DFT results

Within r2SCAN + SOC, electrons in HgTiO3 (R-3c) is found to have a largest ratio of power factor to scattering time at 300 K of 5.9 ×10¹⁰ W/(m K² s), a largest ratio of power factor to scattering time at 600 K of 22 ×10¹⁰ W/(m K² s) and a largest ratio of power factor to scattering time at 900 K of 45 ×10¹⁰ W/(m K² s).

P-type carriers in hexagonal Ba1 Li1 P1 (P63/mmc) was studied in r2SCAN + SOC, where its maximum PF/τ at 300 K with a Seebeck coefficient of at least 100 μV/K in magnitude equals 6.9 ×10¹⁰ W/(m K² s).

Within r2SCAN + SOC, n-type carriers in tetragonal Hf1 Pt4 Sb4 Ti2 (I-42m) (remark: The undoped crystal's own electrons and holes change the coefficient by 10 μV/K or more up to 10¹⁹ per cm³ at 900 K, and the second set's often at heavier doping and lower temperature too. Those values hang on the gap, and on giving electrons and holes the same relaxation time. HSE06 gives these bands a gap of 1.36 eV) is found to have a maximum PF/τ at 300 K with a Seebeck coefficient of at least 100 μV/K in magnitude of 8.3 ×10¹⁰ W/(m K² s).

Within HSE06 + SOC, n-type carriers in orthorhombic Cu1 O3 Y1 (Pbcm) is found to have a largest ratio of power factor to scattering time at 300 K of 21 ×10¹⁰ W/(m K² s), a largest ratio of power factor to scattering time at 600 K of 48 ×10¹⁰ W/(m K² s) and a largest ratio of power factor to scattering time at 900 K of 62 ×10¹⁰ W/(m K² s).

N-type carriers in triclinic Ga1 In1 Se2 Te2 Zn1 (P1) was studied in r2SCAN + SOC, where its maximum PF/τ at 300 K with a Seebeck coefficient of at least 100 μV/K in magnitude equals 1.6 ×10¹⁰ W/(m K² s), its maximum PF/τ at 600 K with a Seebeck coefficient of at least 100 μV/K in magnitude equals 14 ×10¹⁰ W/(m K² s) and its maximum PF/τ at 900 K with a Seebeck coefficient of at least 100 μV/K in magnitude equals 33 ×10¹⁰ W/(m K² s).

Within HSE06 + SOC, n-type carriers in melilite-type Ca2ZnGe2O7 is found to have a largest ratio of power factor to scattering time at 300 K of 2.7 ×10¹⁰ W/(m K² s), a largest ratio of power factor to scattering time at 600 K of 7.3 ×10¹⁰ W/(m K² s) and a largest ratio of power factor to scattering time at 900 K of 13 ×10¹⁰ W/(m K² s).

Within HSE06 + SOC, p-type carriers in svyatoslavite (CAS2) (remark: The holes are so heavy that they may hop rather than move in bands, which the calculation assumes) is found to have a largest ratio of power factor to scattering time at 300 K of 6.2 ×10¹⁰ W/(m K² s), a largest ratio of power factor to scattering time at 600 K of 8.2 ×10¹⁰ W/(m K² s) and a largest ratio of power factor to scattering time at 900 K of 9.3 ×10¹⁰ W/(m K² s).

Within HSE06 + SOC, n-type carriers in monoclinic Ag2 S2 Se2 Sn1 Sr1 (C2) is found to have a maximum PF/τ at 900 K with a Seebeck coefficient of at least 100 μV/K in magnitude of 11 ×10¹⁰ W/(m K² s).